formula, symmetry, method, remark, TO phonon frequency at Γ [1/cm], expt.
lead(II) fluoride, Fm-3m, vdW-DF-cx, -, 112, "zone-centre TO phonon = 102 cm⁻¹ (fluorite, infrared-active F1u mode)"
zirconium trisulfide, P21/m, BLYP, it relaxed far from the starting structure; the highest polar mode's, 499, -
zinc-blende copper(I) chloride, -, PBE, -, 132, zone-centre TO phonon = 165 cm⁻¹ (γ)